We ran r2SCAN+U on CsRbFeF6 (I-4m2) and found that its magnetisation μ0M is 0.28 T.